* gallium nitride (No. 160): r²SCAN r2SCAN-BTE phonon thermal conductivity at 300 K, maximised over all directions 192.45 W m-1 K-1